Calculated properties

DFT-r2SCAN gives MgMn2 (P63/mmc) a volume of the unit cell (Z = 4) of 202.7 Å³ and a volume per atom of 16.89 Å³.
DFT-r2SCAN predicts that monoclinic La4CuGa (P2_1/m) has a volume of the unit cell (Z = 2) of 345.5 Å³.
DFT-r2SCAN gives Ruddlesden-Popper Ba2ZrO4 (I4/mmm) a volume of the unit cell (14 atoms) of 237.3 Å³ and a volume per atom of 16.95 Å³.
DFT-PBEsol predicts that orthorhombic Ag2ZnGeS4 (Pmn2_1) has a volume of the unit cell of 333.2 Å³ and a number of formula units Z of 2.
DFT-HSE06 predicts that CaAg2SnTe4 (I-42m) has a volume of the unit cell of 578.7 Å³ and a number of formula units Z of 2.
DFT-r2SCAN gives TaNiAl (Pnma) a volume of the unit cell (12 atoms) of 169.8 Å³ and a volume per atom of 14.15 Å³.
DFT-r2SCAN gives orthorhombic SrGaSb (Pnma) a volume of the unit cell (12 atoms) of 368.7 Å³.
DFT-PBE predicts that cubic BaTiO3 (Pm-3m) has a volume of the unit cell of 65.97 Å³ and a number of atoms in the cell of 5.
rev-vdW-DF2 gives rhombohedral ZrOI2 (R3m) a volume of the unit cell (hexagonal axes) of 289.7 Å³ and a number of formula units Z of 3.
PET-MAD-S 1.6 (machine-learned potential) predicts that orthorhombic MoAg (Cmmm) has a volume of the unit cell of 66.13 Å³, a number of formula units Z of 2 and a volume per atom of 16.53 Å³.
HSE06+D3 gives monoclinic CdPSe2S (C2/m) a volume of the unit cell of 489.2 Å³, a number of atoms in the cell of 20 and a volume per atom of 24.46 Å³.
DFT-r2SCAN gives tetragonal Ta4NbW5 (P4/mmm) a volume of the unit cell of 168.1 Å³, a number of formula units Z of 1 and a volume per atom of 16.81 Å³.
DFT-PBEsol predicts that insoluble anhydrite (CaSO4) has a volume of the unit cell of 302.8 Å³ and a number of formula units Z of 4.
DFT-r2SCAN predicts that rhombohedral Ba2Au6ZnAl (R-3m) has a volume of the unit cell (hexagonal axes, Z = 3) of 730.2 Å³.
DFT-r2SCAN predicts that Cs2KTl3I6 (Cm) has a volume of the unit cell (Z = 2) of 1171 Å³.
PET-OMat-S (machine-learned potential) gives monoclinic Sn (P2_1/m) a volume of the unit cell of 381.4 Å³ and a number of atoms in the cell of 10.
PBE+D3(BJ) predicts that cubic Sr3AsBi (Pm-3m) has a volume of the unit cell of 198.4 Å³, a number of formula units Z of 1 and a volume per atom of 39.68 Å³.
MACE-MPA-0 (machine-learned potential) gives rhombohedral Al8P3NAs4 (R3m) a volume of the unit cell (hexagonal axes) of 976.0 Å³ and a number of atoms in the cell of 48.
DFT-r2SCAN gives hexagonal Ti4AuAsC2 (P-6m2) a volume of the unit cell of 108.6 Å³ and a number of formula units Z of 1.
DFT-PBEsol gives CdZn2S3 (P3m1) a volume of the unit cell (6 atoms) of 126.0 Å³.
DFT-r2SCAN gives triclinic Li3FeMoO5 (P-1) a volume of the unit cell (Z = 2) of 180.0 Å³ and a volume per atom of 9.000 Å³.
PET-OMAD-S (machine-learned potential) gives cubic CaCu (Pm-3m) a volume of the unit cell of 42.70 Å³ and a number of atoms in the cell of 2.
DFT-r2SCAN predicts that monoclinic Tl4Pt2S2TeSe (Cm) has a volume of the unit cell of 537.3 Å³, a number of formula units Z of 2 and a volume per atom of 26.86 Å³.
DFT-HSE06 gives tetragonal Rb2CsNbO4 (I-42m) a volume of the unit cell of 405.1 Å³ and a number of atoms in the cell of 16.
DFT-PBEsol gives orthorhombic ScO3 (Cmcm) a volume of the unit cell of 155.0 Å³ and a number of formula units Z of 4.
PBE+D3(BJ) predicts that W3MoS6Se2 (P3m1) has a volume of the unit cell of 215.4 Å³ and a number of formula units Z of 1.
DFT-PBEsol predicts that hexagonal CaPt2 (P6_3/mmc) has a volume of the unit cell (Z = 4) of 220.6 Å³.
DFT-PBE gives trigonal AlInN2 (P3m1) a volume of the unit cell of 53.02 Å³ and a number of formula units Z of 1.
EAM (force field) gives TiAg2Al (P4/mmm) (remark: doubtful: it relaxed to a cell whose proportions differ from the given one's by over 8%) a volume of the unit cell of 68.97 Å³ and a number of formula units Z of 1.
DFT-r2SCAN predicts that BaMg3Ni (Pm-3m) has a volume of the unit cell (5 atoms) of 129.5 Å³.
DFT-r2SCAN gives tetragonal Pd2Au2Al (I4/mmm) a volume of the unit cell (Z = 2) of 156.0 Å³ and a volume per atom of 15.60 Å³.
DFT-HSE06 gives Sr2TaN3 (C2/c) a volume of the unit cell (Z = 8) of 853.9 Å³ and a volume per atom of 17.79 Å³.